First-principles data

r2SCAN+rVV10 run on orthorhombic Ac₂O₂Te in Amm2 finished: unit cell volume (10 atoms) = 261.7 Å³, volume per atom = 26.17 Å³